Simulation summary

formula & symmetry & theory & result \\
\hline
orthorhombic PdAuSn$_8$ & No. 21 & SevenNet-0 (machine-learned potential) & cell volume V (20 atoms) 512.7 Å³; volume per atom 25.64 Å³ \\
orthorhombic La$_2$Fe$_3$CoGe$_4$ & No. 21 & DFT (PBEsol) & conventional cell volume 332.4 Å³; number of atoms in the cell 20 \\
MnFe2Ni3 & Pmmm & DFT (PBEsol) & unit cell volume 64.08 Å³; number of atoms in the cell 6 \\
B1 scandium(III) nitride & - & vdW-DF-cx & cell volume V (8 atoms) 90.06 Å³; volume per atom 11.26 Å³ \\